SnRh2Ba2Si (P4mm, tetragonal); r2SCAN+rVV10; energy above the hull (EAH) 78 meV atom⁻¹; cohesive energy 4.79 eV per atom; electronic density of states at the Fermi level N(E_F) 0.39 per eV per atom; band value of the electronic specific heat coefficient 5.58 mJ/(mol K²); density 5.89 g/cm^3; formation energy per atom including spin-orbit coupling -0.726 eV per atom
Sn2GaRh4Y (R-3m, rhombohedral); r2SCAN meta-GGA; energy above the hull (EAH) 67 meV atom⁻¹; cohesive energy 5.08 eV per atom; electronic density of states at the Fermi level N(E_F) 0.53 per eV per atom; band value of the electronic specific heat coefficient 10.00 mJ/(mol K²); density 9.82 g/cm^3; formation energy per atom including spin-orbit coupling -0.675 eV per atom
BiSn2CoLa (P4/mmm, tetragonal); r2SCAN+rVV10; energy above the hull (EAH) 113 meV atom⁻¹; cohesive energy 4.15 eV per atom; electronic density of states at the Fermi level N(E_F) 0.58 per eV per atom; band value of the electronic specific heat coefficient 6.85 mJ/(mol K²); density 8.51 g/cm^3; formation energy per atom including spin-orbit coupling -0.406 eV per atom
Sn3Ir4MgCa2 (P-4m2, tetragonal); r2SCAN meta-GGA; energy above the hull (EAH) 52 meV atom⁻¹; cohesive energy 4.92 eV per atom; electronic density of states at the Fermi level N(E_F) 0.41 per eV per atom; band value of the electronic specific heat coefficient 9.6 mJ/(mol K²); density 9.77 g/cm^3; formation energy per atom including spin-orbit coupling -0.481 eV per atom
Ba3Au3Al (C2/m); r2SCAN meta-GGA; energy above the hull (EAH) 52 meV atom⁻¹; cohesive energy 3.55 eV per atom; electronic density of states at the Fermi level N(E_F) 0.63 per eV per atom; band value of the electronic specific heat coefficient 10.36 mJ/(mol K²); density 7.78 g/cm^3; formation energy per atom including spin-orbit coupling -0.707 eV per atom
Mg3Ag8 (C2/m); r2SCAN meta-GGA; energy above the hull (EAH) 3 meV atom⁻¹; cohesive energy 2.69 eV per atom; electronic density of states at the Fermi level N(E_F) 0.28 per eV per atom; band value of the electronic specific heat coefficient 7.3 mJ/(mol K²); density 8.08 g/cm^3
SnGa2InS6 (C2/c, monoclinic); r2SCAN meta-GGA; energy above the hull (EAH) 86 meV atom⁻¹; cohesive energy 3.55 eV per atom; electronic density of states at the Fermi level N(E_F) 0.22 per eV per atom; band value of the electronic specific heat coefficient 5.1 mJ/(mol K²); density 4.20 g/cm^3; formation energy per atom including spin-orbit coupling -0.643 eV per atom
HfIr2Al3 (Pmc21); r2SCAN meta-GGA; energy above the hull (EAH) 109 meV atom⁻¹; cohesive energy 6.10 eV per atom; electronic density of states at the Fermi level N(E_F) 0.32 per eV per atom; band value of the electronic specific heat coefficient 4.56 mJ/(mol K²); density 11.37 g/cm^3; formation energy per atom including spin-orbit coupling -0.863 eV per atom
ZnPd2 (I4/mmm, tetragonal); r2SCAN meta-GGA; energy above the hull (EAH) 13 meV atom⁻¹; cohesive energy 3.69 eV per atom; electronic density of states at the Fermi level N(E_F) 0.30 per eV per atom; band value of the electronic specific heat coefficient 2.13 mJ/(mol K²); density 10.81 g/cm^3
Zn3AgLa3 (Imm2, orthorhombic); r2SCAN meta-GGA; energy above the hull (EAH) 34 meV atom⁻¹; cohesive energy 3.03 eV per atom; electronic density of states at the Fermi level N(E_F) 0.90 per eV per atom; band value of the electronic specific heat coefficient 14.91 mJ/(mol K²); density 6.73 g/cm^3
Al2PtCa (R3m, rhombohedral); r2SCAN meta-GGA; energy above the hull (EAH) 78 meV atom⁻¹; cohesive energy 4.59 eV per atom; electronic density of states at the Fermi level N(E_F) 0.39 per eV per atom; band value of the electronic specific heat coefficient 3.68 mJ/(mol K²); density 5.60 g/cm^3; formation energy per atom including spin-orbit coupling -0.848 eV per atom
Au2PtPdSr8 (P2/m, monoclinic); r2SCAN meta-GGA; energy above the hull (EAH) 9 meV atom⁻¹; cohesive energy 3.17 eV per atom; electronic density of states at the Fermi level N(E_F) 0.48 per eV per atom; band value of the electronic specific heat coefficient 13.7 mJ/(mol K²); density 4.83 g/cm^3; formation energy per atom including spin-orbit coupling -0.571 eV per atom
CoCrSe3 (Cmc21); r2SCAN meta-GGA; energy above the hull (EAH) 102 meV atom⁻¹; cohesive energy 3.66 eV per atom; electronic density of states at the Fermi level N(E_F) 0.38 per eV per atom; band value of the electronic specific heat coefficient 4.45 mJ/(mol K²); density 6.27 g/cm^3
Rh5MoMg4 (P4/mmm, tetragonal); r2SCAN meta-GGA; energy above the hull (EAH) 74 meV atom⁻¹; cohesive energy 4.36 eV per atom; electronic density of states at the Fermi level N(E_F) 0.53 per eV per atom; band value of the electronic specific heat coefficient 12.4 mJ/(mol K²); density 8.03 g/cm^3
Al2Sc2Ge2C (I4/mmm, tetragonal); r2SCAN meta-GGA; energy above the hull (EAH) 36 meV atom⁻¹; cohesive energy 4.95 eV per atom; electronic density of states at the Fermi level N(E_F) 0.10 per eV per atom; band value of the electronic specific heat coefficient 1.54 mJ/(mol K²); density 4.43 g/cm^3
Pt3RhMn (Cmcm, orthorhombic); r2SCAN meta-GGA; energy above the hull (EAH) 52 meV atom⁻¹; cohesive energy 5.50 eV per atom; electronic density of states at the Fermi level N(E_F) 0.88 per eV per atom; band value of the electronic specific heat coefficient 10.40 mJ/(mol K²); density 16.75 g/cm^3; formation energy per atom including spin-orbit coupling -0.349 eV per atom